Calculated properties

DFT-r2SCAN run on monoclinic YSnF7(001) slab [#4], outermost layer F, subsurface 2 F finished: γ_surf = 0.32 J m-2
DFT-r2SCAN run on LuTa3O9 [P21/m], (102) surface finished: γ_surf = 1.08 J m-2
SOGGA run on tetragonal Y4RuNi3(110) slab [#123], film thickness 11.8 Å (remark: doubtful: it includes the strain energy of another functional's geometry) finished: γ_surf = 1.47 J m-2
r²SCAN+rVV10 run on orthorhombic CsGdSiS4(001) slab [#19], outermost layer Cs, subsurface S finished: γ_surf = 0.26 J m-2
DFT-r2SCAN run on monoclinic HfZrC(101) slab [#12] finished: γ_surf = 1.88 J m-2
r²SCAN+U run on alpha-NaFeO2 [R-3m], (10-14) surface, ending in O over NaFe finished: γ_surf = 0.73 J m-2
DFT-r2SCAN run on trigonal SiBCP(10-13) slab [#156] (remark: may be polar) finished: γ_surf = 2.64 J m-2
r²SCAN+rVV10 run on Y3Zn2Al [P-3m1], (01-13) surface finished: γ_surf = 1.39 J m-2
DFT-PBEsol run on hexagonal RhIn2(10-10) slab [#189], film thickness 12.8 Å finished: γ_surf = 1.11 J m-2
r²SCAN+rVV10 run on cubic ScTe2(201) slab [#205] (remark: perhaps lowered by a distortion) finished: γ_surf = 0.30 J m-2
DFT-r2SCAN run on orthorhombic YbPdGa(001) slab [#62], outermost layer Ga, subsurface Pd finished: γ_surf = 1.33 J m-2
DFT-r2SCAN run on rhombohedral silicon carbide (SiC) [#166], (11-20)-oriented surface finished: γ_surf = 3.15 J m-2 [observed: SiC (hexagonal, P63mc): mean surface energy 3 J/m²]